{"compound": "CrSbSe3", "space_group": "P21/m", "system": "evaluated at temperature T = 600 K", "method": "r2SCAN+rVV10", "Λ_median of heat-carrying phonons [nm]": 31, "median vg of heat-carrying phonons [km s⁻¹]": 2.0, "median phonon lifetime (heat-carrying modes) [ps]": 13}
{"compound": "RbLiTcCl6", "space_group": "P-31c", "method": "r2SCAN+rVV10", "convex hull distance ΔE_hull [meV/atom]": 57, "atomisation energy per atom [eV per atom]": 3.49, "density ρ [g/cm^3]": 2.65}
{"compound": "monoclinic ZrO2", "space_group": "P21/c", "system": "negative charge carriers (e⁻)", "method": "HSE06+SOC", "largest ratio of power factor to scattering time at 300 K [×10¹⁰ W/(m K² s)]": 8.7, "largest ratio of power factor to scattering time at 600 K [×10¹⁰ W/(m K² s)]": 22, "largest ratio of power factor to scattering time at 900 K [×10¹⁰ W/(m K² s)]": 37}
{"compound": "CaNiCu", "space_group": "Cm", "method": "r2SCAN meta-GGA", "avg. Bader vol. (Ca) [Å3]": 14.4, "avg. Bader vol. (Ni) [Å3]": 20.4, "avg. Bader vol. (Cu) [Å3]": 19.8}
{"compound": "HoFe3Cu2", "space_group": "P6/mmm", "method": "GGA-PBEsol", "volume per atom [Å^3/atom]": 14}
{"compound": "wurtzite ZnS", "space_group": "P63mc", "method": "r2SCAN meta-GGA", "average phonon frequency of the Zn atoms [cm^-1]": 151, "average phonon frequency of the S atoms [cm^-1]": 276}
{"compound": "Cd3HgS2Se2", "space_group": "R3m", "method": "DFT-LDA", "K0 [GPa]": 60}
{"compound": "CsAuP", "space_group": "Cmce", "system": "temperature: 300", "method": "r2SCAN+rVV10", "r2SCAN-BTE phonon thermal conductivity at 300 K, maximised over all directions [W/(m·K)]": 2.53, "average LTC at 300 K excluding isotope scattering, from r2SCAN Boltzmann transport calculations [W/(m·K)]": 1.85, "4ph scattering rate Γ_4ph normalised by the total rate for heat-carrying modes at 300 K (BTE with r2SCAN force constants) [%]": 13.2, "r2SCAN BTE mean free path Λ50 at 50% thermal conductivity accumulation at 300 K [nm]": 12.1, "phononic thermal conductivity κph parallel to the crystallographic a axis at 300 K from the BTE at the r2SCAN level [W/(m·K)]": 2.10, "b-axis κl at T = 300 K obtained by solving the BTE with the r²SCAN functional [W/(m·K)]": 0.92}
{"compound": "double perovskite Sr2MgMoO6", "space_group": "I4/m", "system": "Mg antisite on the Mo site, under the most favorable growth conditions for the defect", "method": "r2SCAN with HSE06 band edges", "charge-state -3 formation energy (EF at the VB maximum) [eV]": 9.81, "charge-state -4 formation energy (EF at the VB maximum) [eV]": 11.95}
{"compound": "Rb2PbP4O12", "space_group": "I-4", "method": "HSE06 hybrid DFT", "calculated energy band gap [eV]": 6.6}
{"compound": "double perovskite MgLa2GeO6", "system": "As incorporated on the O sublattice, 1 out of 18", "method": "HSE06 hybrid DFT", "remark": "doubtful", "total spin magnetic moment of the cell [μ_B]": 0.500, "maximum local spin moment [μ_B]": 0.225}
{"compound": "TaCrCo", "space_group": "Imma", "method": "r2SCAN meta-GGA", "largest magnetic moment from the spin density integrated over an atomic sphere [μ_B]": 1.23, "average spin splitting in the highest 1 eV of occupied states [eV]": 0.148, "mean spin splitting ⟨ΔEs⟩ of the empty bands (lowest 1 eV) [eV]": 0.12, "largest transport spin polarization [%]": 9}